Calculated properties

formula  space group  theory  result
TiSm3Sb5  P63/mcm  r²SCAN+rVV10  elastic constant (C11) 128 GPa; elastic constant (C12) 54.8 GPa; elastic constant (C13) 38.2 GPa; elastic constant (C33) 137 GPa; elastic constant (C44) 34.7 GPa
NiCrB3  Cmcm  r2SCAN meta-GGA  elastic constant (C44) 171 GPa; elastic constant (C55) 140 GPa; elastic constant (C66) 146 GPa
AlGa2Ni4Y  R-3m  r2SCAN meta-GGA  elastic constant (C11) 244 GPa; elastic constant (C12) 112 GPa; elastic constant (C13) 82.3 GPa; elastic constant (C33) 158 GPa; elastic constant (C44) 56.6 GPa; elastic constant (C14) -13.4 GPa
Pd4AgZn3  Pmmm  r2SCAN meta-GGA  elastic constant (C11) 165 GPa; elastic constant (C12) 141 GPa; elastic constant (C13) 146 GPa; elastic constant (C22) 221 GPa; elastic constant (C23) 98.5 GPa; elastic constant (C33) 222 GPa
Ba3B2N4  P212121  r2SCAN meta-GGA  elastic constant (C44) 15.7 GPa; elastic constant (C55) 34.9 GPa; elastic constant (C66) 23.6 GPa
VNb3Se6  P6322  r2SCAN meta-GGA  elastic constant (C11) 176 GPa; elastic constant (C12) 46.3 GPa; elastic constant (C13) 40.5 GPa; elastic constant (C33) 131 GPa; elastic constant (C44) 64.7 GPa
W2Ta8Ti  C2/m  r2SCAN meta-GGA  elastic constant (C46) -2.0 GPa
CoPS  Pbca  r2SCAN meta-GGA  elastic constant (C44) 102 GPa; elastic constant (C55) 116 GPa; elastic constant (C66) 118 GPa
V5SiC2  I4/mcm  r2SCAN meta-GGA  elastic constant (C11) 506 GPa; elastic constant (C12) 153 GPa; elastic constant (C13) 124 GPa; elastic constant (C33) 485 GPa; elastic constant (C44) 194 GPa; elastic constant (C66) 169 GPa
CuCo3Sn2S8  Imm2  r2SCAN meta-GGA  elastic constant (C11) 151 GPa; elastic constant (C12) 44.9 GPa; elastic constant (C13) 55.7 GPa; elastic constant (C22) 173 GPa; elastic constant (C23) 68.1 GPa; elastic constant (C33) 146 GPa
Ta2Ba2O7  C2/m  r2SCAN meta-GGA  elastic constant (C44) 26.3 GPa; elastic constant (C55) 30.1 GPa; elastic constant (C66) 19.0 GPa; elastic constant (C15) -11.4 GPa; elastic constant (C25) 18.4 GPa; elastic constant (C35) 4.6 GPa
BaPtAs2  P2/m  r²SCAN+rVV10  elastic constant (C46) -33.8 GPa
MnNi2Pt  P4/mmm  r2SCAN meta-GGA  elastic constant (C11) 277 GPa; elastic constant (C12) 153 GPa; elastic constant (C13) 154 GPa; elastic constant (C33) 277 GPa; elastic constant (C44) 137 GPa; elastic constant (C66) 137 GPa
ordered TiGa0.75Al0.25  Pmmm  r2SCAN meta-GGA  elastic constant (C44) 120 GPa; elastic constant (C55) 74.8 GPa; elastic constant (C66) 120 GPa
GeTe2O6  P21/c  r2SCAN meta-GGA  elastic constant (C46) 8.5 GPa
RhNbGe  Pnma  r2SCAN meta-GGA  elastic constant (C11) 322 GPa; elastic constant (C12) 177 GPa; elastic constant (C13) 142 GPa; elastic constant (C22) 304 GPa; elastic constant (C23) 176 GPa; elastic constant (C33) 380 GPa
In2Ni2Ba  C2/m  r2SCAN meta-GGA  elastic constant (C46) 1.8 GPa
Ir3NiSr2Ge4  P-4m2  r2SCAN meta-GGA  elastic constant (C11) 165 GPa; elastic constant (C12) 101 GPa; elastic constant (C13) 108 GPa; elastic constant (C33) 155 GPa; elastic constant (C44) 52.7 GPa
Rh6NbTi5  Immm  r2SCAN meta-GGA  elastic constant (C11) 300 GPa; elastic constant (C12) 145 GPa; elastic constant (C13) 180 GPa; elastic constant (C22) 344 GPa; elastic constant (C23) 163 GPa; elastic constant (C33) 286 GPa
C10H8CdN2O2S2  P21/c  r²SCAN+rVV10  elastic constant (C44) 10.6 GPa; elastic constant (C55) 9.8 GPa; elastic constant (C66) 7.6 GPa; elastic constant (C15) -5.7 GPa; elastic constant (C25) -0.9 GPa; elastic constant (C35) -1.8 GPa
TiCr2Se6  C2/m  r²SCAN+rVV10  elastic constant (C46) 14.1 GPa
InCr5Se8  C2/m  r2SCAN meta-GGA  elastic constant (C44) 28.8 GPa; elastic constant (C55) 26.0 GPa; elastic constant (C66) 31.5 GPa; elastic constant (C15) 6.8 GPa; elastic constant (C25) 5.8 GPa; elastic constant (C35) 10.9 GPa
Ba3(CN2)2  Immm  r2SCAN meta-GGA  elastic constant (C44) 25.9 GPa; elastic constant (C55) 24.6 GPa; elastic constant (C66) 28.1 GPa
ordered Mg0.5Zn0.5TiO3  R3  r2SCAN meta-GGA  elastic constant (C11) 346 GPa; elastic constant (C12) 160 GPa; elastic constant (C13) 102 GPa; elastic constant (C33) 278 GPa; elastic constant (C44) 64.7 GPa; elastic constant (C14) 18.0 GPa